{"compound": "K₃IrO₃", "space_group": "P6₃/mmc", "method": "r²SCAN", "CBM effective mass [m_0]": 7.10}
{"compound": "KInSe2", "space_group": "I-4m2", "method": "GGA-PBEsol", "CBM effective mass [m_0]": 0.15}
{"compound": "ordered InP₀.₇₅Sb₀.₂₅", "space_group": "I4̄2m", "method": "N12", "CBM effective mass [m_0]": 0.04}
{"compound": "Na2SiO3", "space_group": "Cmc21", "method": "PBEsol+D3", "CBM effective mass [m_0]": 0.47}
{"compound": "C12H9ClMnN8", "space_group": "P-1", "method": "r²SCAN+rVV10", "CBM effective mass [m_0]": 18.00}
{"compound": "Rb3Np3ZrS8", "space_group": "R-3m", "method": "r²SCAN+rVV10", "CBM effective mass [m_0]": 0.44}
{"compound": "Ga₂STe₂", "space_group": "Imm2", "system": "(100) in-plane biaxial strain of +1.5%, no out-of-plane cell relaxation", "method": "HLE17", "CBM effective mass [m_0]": 0.26}
{"compound": "YBi(AsO4)2", "space_group": "I-4m2", "method": "r²SCAN", "CBM effective mass [m_0]": 0.60}
{"compound": "LaMoO4Cl", "space_group": "P21/c", "method": "r²SCAN", "CBM effective mass [m_0]": 3.60}
{"compound": "IrBiSe", "space_group": "P213", "system": "-1.6% uniaxial strain along [111]", "method": "GGA-PBEsol", "CBM effective mass [m_0]": 0.25}
{"compound": "YCrTiO₅", "space_group": "Pbam", "method": "r²SCAN+U", "CBM effective mass [m_0]": 2.60}
{"compound": "KAc(SeO₃)₂", "space_group": "R3̄", "method": "r²SCAN", "CBM effective mass [m_0]": 1.90}
{"compound": "K₂Mo₂O₇", "space_group": "C2/m", "method": "r²SCAN", "CBM effective mass [m_0]": 9.00}
{"compound": "SiSe", "space_group": "Cmc2₁", "method": "rVV10", "remark": "doubtful", "CBM effective mass [m_0]": 0.39}
{"compound": "TlLa₃O₆", "space_group": "Cmc2₁", "method": "r²SCAN", "CBM effective mass [m_0]": 0.74}
{"compound": "LiMnGaF₆", "space_group": "P3̄1c", "method": "r²SCAN+U", "CBM effective mass [m_0]": 0.58}
{"compound": "C₁₂H₂₁N₂NaS", "space_group": "P1̄", "method": "r²SCAN+rVV10", "CBM effective mass [m_0]": 25.00}
{"compound": "TlPbI3", "space_group": "Cmcm", "method": "r²SCAN+rVV10", "CBM effective mass [m_0]": 0.37}
{"compound": "K2CeTbTe4", "space_group": "P2/m", "method": "r²SCAN+rVV10", "CBM effective mass [m_0]": 11.00}
{"compound": "CaZrO3", "space_group": "Cmcm", "method": "GGA-PBEsol", "CBM effective mass [m_0]": 0.64}
{"compound": "MgTiAuLi", "space_group": "F4̄3m", "method": "rVV10", "CBM effective mass [m_0]": 0.74}
{"compound": "YAlO3", "space_group": "Pnma", "system": "+1% biaxial strain in the (001) plane, other dimensions held", "method": "GGA-PBEsol", "remark": "doubtful", "CBM effective mass [m_0]": 1.54}
{"compound": "KSnBr₂F", "space_group": "P2₁/m", "method": "r²SCAN+rVV10", "CBM effective mass [m_0]": 0.61}
{"compound": "Mg3(BO3)2", "space_group": "R-3c", "method": "r²SCAN", "CBM effective mass [m_0]": 0.46}